Calculated properties

| Compound | Space group | Functional | Result | measured |
|---|---|---|---|---|
| tetragonal Al4Cu2Ni3Cr | P4/mmm | r²SCAN | largest atomic moment 3.39 μB; magnetisation 0.00 T; size of the spin polarisation at Fermi level 0.0 %; lead of parallel spins over the best other order -378 meV per magnetic atom | - |
| NiAs-type titanium monoselenide | - | r2SCAN+rVV10 | largest atomic moment 0.94 μB; magnetisation 0.00 T; size of the spin polarisation at Fermi level 0.0 %; lead of parallel spins over the best other order -38 meV per magnetic atom | - |
| monoclinic Co2O3 (cobaltic oxide) | C2/m | r²SCAN | largest atomic moment 2.54 μB; magnetisation 0.00 T; lead of parallel spins over the best other order -200 meV per magnetic atom | - |
| tetragonal IrRhMn | P4/mmm | r²SCAN | largest atomic moment 3.53 μB; magnetisation 0.00 T; size of the spin polarisation at Fermi level 0.0 %; lead of parallel spins over the best other order -377 meV per magnetic atom | - |
| tetragonal MoFe2O6 | P42/mnm | r2SCAN+U | largest atomic moment 3.97 μB; magnetisation 0.00 T; lead of parallel spins over the best other order -100 meV per magnetic atom | - |
| tetragonal Al3Fe5W2 | I4/m | r²SCAN | largest atomic moment 0.89 μB; magnetisation 0.00 T; size of the spin polarisation at Fermi level 0.0 % | - |
| rhombohedral MoCrLi2O4 | R-3m | r2SCAN+U | largest atomic moment 2.44 μB; magnetisation 0.00 T; lead of parallel spins over the best other order -208 meV per magnetic atom | - |
| tetragonal MnS (manganese(II) sulfide) | P4/nmm | r2SCAN+rVV10 | largest atomic moment 3.99 μB; magnetisation 0.00 T; lead of parallel spins over the best other order -374 meV per magnetic atom | MnS (α, Fm-3m): ordered moment 5 μB (for Mn, 4.2 K) |